[the relaxation of a second structure type (LDA)] chalcopyrite MgGeP₂, type: NaFeO2: volume difference of the α-NaFeO₂-type polymorph relative to the original structure = -20.0 %, DFT bandgap difference (α-NaFeO₂ type minus original structure) = -1.24 eV